r2SCAN predicts that IrPdCuSn [F-43m] has an imaginary dielectric function ε_2 (interband only) at 0.5 eV of 40, an imaginary dielectric function ε_2 (interband only) at 0.75 eV of 27, an imaginary dielectric function ε_2 (interband only) at 1 eV of 15, an imaginary dielectric function ε_2 (interband only) at 1.25 eV of 18, an imaginary dielectric function ε_2 (interband only) at 1.5 eV of 17 and an imaginary dielectric function ε_2 (interband only) at 2 eV of 12. r2SCAN gives Ru2GaP [P4/mmm] an imaginary dielectric function ε_2 (interband only) at 0.5 eV of 21, an imaginary dielectric function ε_2 (interband only) at 0.75 eV of 9.2, an imaginary dielectric function ε_2 (interband only) at 1 eV of 7.3, an imaginary dielectric function ε_2 (interband only) at 1.25 eV of 8.5, an imaginary dielectric function ε_2 (interband only) at 1.5 eV of 11 and an imaginary dielectric function ε_2 (interband only) at 2 eV of 14. r2SCAN gives Sr2NiIr3Sn4 [P-4m2] an imaginary dielectric function ε_2 (interband only) at 3 eV of 7.3 and an imaginary dielectric function ε_2 (interband only) at 5 eV of 6.4. r2SCAN gives Ti4NiIr [P4/mmm] an imaginary dielectric function ε_2 (interband only) at 3 eV of 17 and an imaginary dielectric function ε_2 (interband only) at 5 eV of 10. r2SCAN predicts that ordered ScTe0.5Se0.5 [P6_3/mmc] has an imaginary dielectric function ε_2 (interband only) at 0.5 eV of 62, an imaginary dielectric function ε_2 (interband only) at 0.75 eV of 43, an imaginary dielectric function ε_2 (interband only) at 1 eV of 24, an imaginary dielectric function ε_2 (interband only) at 1.25 eV of 17, an imaginary dielectric function ε_2 (interband only) at 1.5 eV of 18 and an imaginary dielectric function ε_2 (interband only) at 2 eV of 8.0. r2SCAN gives Nb2Ni12P7 [P-6] an imaginary dielectric function ε_2 (interband only) at 0.5 eV of 53, an imaginary dielectric function ε_2 (interband only) at 0.75 eV of 53, an imaginary dielectric function ε_2 (interband only) at 1 eV of 46, an imaginary dielectric function ε_2 (interband only) at 1.25 eV of 33, an imaginary dielectric function ε_2 (interband only) at 1.5 eV of 27 and an imaginary dielectric function ε_2 (interband only) at 2 eV of 18. r2SCAN gives ZrPdAl [P-62m] an imaginary dielectric function ε_2 (interband only) at 3 eV of 13 and an imaginary dielectric function ε_2 (interband only) at 5 eV of 11. r2SCAN+rVV10 predicts that YTeSe [Immm] has an imaginary dielectric function ε_2 (interband only) at 3 eV of 3.7 and an imaginary dielectric function ε_2 (interband only) at 5 eV of 9.2.